formula & space group & theory & result \\
\hline
PtSr$_{2}$Ge & #38 & r2SCAN+rVV10 & unit cell volume 224.7 Å³; number of formula units Z 2 \\
FeNdB$_{4}$ & #55 & r2SCAN meta-GGA & unit cell volume 248.2 Å³; number of atoms in the cell 24; volume per atom 10.34 Å³ \\
Na$_{2}$SO$_{3}$ (sodium sulfite) & #147 & rVV10 & unit cell volume 158.3 Å³; number of atoms in the cell 12 \\
CoCuP & #216 & r2SCAN meta-GGA & unit cell volume 145.6 Å³; number of atoms in the cell 12 \\
RbCsO & #11 & r2SCAN meta-GGA & unit cell volume 172.1 Å³; number of atoms in the cell 6; volume per atom 28.68 Å³ \\
Ag$_{2}$Mn$_{3}$P$_{4}$O$_{14}$ & #2 & r2SCAN+U & unit cell volume (46 atoms) 547.4 Å³; volume per atom 11.90 Å³ \\
Be$_{2}$MgF$_{6}$ & #121 & DFT (PBE) & unit cell volume 792.4 Å³; number of formula units Z 4 \\
SnAs$_{2}$S$_{2}$ & #166 & r2SCAN+rVV10 & unit cell volume (hexagonal axes) 364.9 Å³; number of formula units Z 3 \\